At the r²SCAN with hybrid band edges level, a GaAs channel with an amorphous SrO dielectric (remark: a learned potential made the glass; this method failed its lab check) shows an electron injection barrier of 1.093 eV and a hole injection barrier of 1.801 eV.
At the r²SCAN+rVV10 with HSE06 band edges level, MgCu2-type YPt2(100) on a cubic CaO(100) substrate (remark: this method failed a lab check: a barrier's change between two metals on one substrate) shows a Schottky barrier Φ_n of 2.05 eV and a Schottky barrier Φ_p of 3.27 eV.
At the r²SCAN with HSE06 band edges level, a VNi3/InAlAs2(001) Schottky contact (remark: this method failed its lab check) shows a Schottky barrier Φ_n of 0.60 eV and a Schottky barrier Φ_p of 0.76 eV.
According to r²SCAN with HSE06 band edges, a VSi2/Si(111) Schottky contact, with Mg segregation (remark: this method failed its lab check) has a Schottky barrier Φ_n of 0.84 eV and a Schottky barrier Φ_p of 0.28 eV.
According to r²SCAN+rVV10 with HSE06 band edges, I4/mcm Mo2B(101) on Fd-3m La2Zr2O7(110) (remark: this method failed a lab check: a barrier's change between two metals on one substrate) has a Schottky barrier Φ_n of 1.79 eV and a Schottky barrier Φ_p of 3.76 eV.
At the r²SCAN with HSE06 band edges level, a RhBi/β-Ga2O3(100) Schottky contact (remark: this method failed its lab check) shows a Schottky barrier Φ_n of 0.62 eV and a Schottky barrier Φ_p of 3.56 eV.
According to r²SCAN+rVV10 with HSE06 band edges, L12-ordered CuAu3(110) on a pyrochlore-type La2Zr2O7(110) substrate (remark: this method failed a lab check: a barrier's change between two metals on one substrate) has a Schottky barrier Φ_n of 2.19 eV and a Schottky barrier Φ_p of 3.36 eV.
According to r²SCAN with HSE06 band edges, Ti3Au on InAs(110) (remark: this method failed its lab check) has a Schottky barrier Φ_n of -0.37 eV and a Schottky barrier Φ_p of 0.62 eV.
At the HSE06 level, Zn-for-Ga substitution at the Pd/GaAs interface, Pd(001) on GaAs(001) (1.56×10¹⁴/cm²) (remark: an idealized interface; the same calculation in r2SCAN failed its lab check on Si and Ge) shows an n-type Schottky barrier Φ_Bn of 1.17 eV and a SBH for holes of 0.18 eV.
According to r²SCAN+rVV10 with HSE06 band edges, P63/mmc Ti3AlC2(0001) on Pm-3m PbTiO3(100) (remark: this method failed a lab check: a barrier's change between two metals on one substrate) has a Schottky barrier Φ_n of -0.0174 eV and a Schottky barrier Φ_p of 2.72 eV.
According to r²SCAN+rVV10 with HSE06 band edges, monolayer MoSSe (S side down) on Ag(111) (remark: this method failed a lab check: a barrier's change between two contacts, against spectra) has a Schottky barrier Φ_n of 0.262 eV and a Schottky barrier Φ_p of 1.68 eV.
At the r²SCAN with hybrid band edges level, a Ga2AsP channel with an amorphous Nb2O5 dielectric (remark: a learned potential made the glass; this method failed its lab check) shows an electron injection barrier of 0.111 eV and a hole injection barrier of 3.342 eV.
According to r²SCAN with HSE06 band edges, ErSi on InAlP2(110) (remark: this method failed a lab check: a barrier's change between two contacts on one III–V crystal; this method failed a lab check: a barrier's change between two nitrides or other such compounds on Si or Ge; 4f levels left out) has a Schottky barrier Φ_n of 0.92 eV and a Schottky barrier Φ_p of 1.32 eV.
According to r²SCAN with HSE06 band edges, a Pt/InAlP2(110) Schottky contact (remark: this method failed a lab check: a barrier's change between two contacts on one III–V crystal; this method failed a lab check: a barrier's change between two nitrides or other such compounds on Si or Ge) has a Schottky barrier Φ_n of 1.20 eV and a Schottky barrier Φ_p of 1.03 eV.
According to r²SCAN+rVV10 with HSE06 band edges, hexagonal NiSb(10-10) on a cubic C(110) substrate, fit 4 (remark: this method failed a lab check: a barrier's change between two metals on one substrate) has a Schottky barrier Φ_n of 3.93 eV and a Schottky barrier Φ_p of 1.38 eV.
According to r²SCAN with HSE06 band edges, an Er3Si5/InGaP2(001) Schottky contact (remark: this method failed a lab check: a barrier's change between two contacts on one III–V crystal; this method failed a lab check: a barrier's change between two nitrides or other such compounds on Si or Ge; 4f levels left out) has a Schottky barrier Φ_n of 0.427 eV and a Schottky barrier Φ_p of 1.31 eV.